r2SCAN+U gives Cr1 O6 Sr2 V1 [Fm-3m] a spacing between the uppermost valence band and the next one of like spin of 0.32 eV.
r2SCAN+rVV10 predicts that Li2 Pu1 Sc1 Te4 [P2/m] has a spacing between the uppermost valence band and the next one of like spin of 0.22 eV.
r2SCAN predicts that N2 Sr1 [P4₂/mnm] has a spacing between the uppermost valence band and the next one of like spin of 0.10 eV.
r2SCAN gives Cr1 Li4 O6 Pb1 [C2] a spacing between the uppermost valence band and the next one of like spin of 0.03 eV.
r2SCAN+rVV10 gives F6 N1 O2 Ru1 [Cmmm] a spacing between the uppermost valence band and the next one of like spin of 0.00 eV.
r2SCAN+rVV10 predicts that K2 Pu1 Se3 [C2/m] has a spacing between the uppermost valence band and the next one of like spin of 0.01 eV.
r2SCAN gives La2 Mn1 O2 Se2 [Cmc2₁] a spacing between the uppermost valence band and the next one of like spin of 0.16 eV.
r2SCAN+U gives Mn1 O3 S1 [P2₁/c] a spacing between the uppermost valence band and the next one of like spin of 0.00 eV.
r2SCAN+U gives Na2Ce2TiSiO6(CO3)2 [P-1] a spacing between the uppermost valence band and the next one of like spin of 0.00 eV and a separation of the valence-band edges of the two spin channels of 2.43 eV.
r2SCAN+U predicts that Co3(SeO3)3·H2O [P-1] has a spacing between the uppermost valence band and the next one of like spin of 0.00 eV.
r2SCAN+U+rVV10 predicts that Br1 Ge1 Mn1 O2 [P2₁/m] has a spacing between the uppermost valence band and the next one of like spin of 0.00 eV.
r2SCAN gives Cu1 F4 Pb1 [I4/mcm] a spacing between the uppermost valence band and the next one of like spin of 0.01 eV.